First-principles data

r2SCAN+rVV10 with HSE06 band edges run on hexagonal Cu1 La3 Se7 Sn1 in P63, No. 173, Va_Cu, in the growth limit that most favours this defect (remark: further charges may be stable) finished: midgap formation energy = 0.30 eV
r2SCAN with HSE06 band edges run on tetragonal Ga1 In1 N2 in I-42d, No. 122, Va_N, at the chemical potentials of the host's decomposition phases (remark: further charges may be stable) finished: midgap formation energy = 0.92 eV
r2SCAN with HSE06 band edges run on zincblende boron monophosphide, O_P, in the growth limit that most favours this defect finished: midgap formation energy = 4.38 eV
r2SCAN with HSE06 band edges run on tetragonal Be1 S4 Zn3 in I-42m, No. 121, Li_Zn, 2a (0, 0, 0), allowed μ_i giving the lowest defect ΔH_f (remark: further charges may be stable) finished: midgap formation energy = -0.44 eV